First-principles data

Task: estimate the r²SCAN result for BiIrF6 (R-3).
Answer: D_calc 7.16 g/cm³ and E_coh 3.85 eV/atom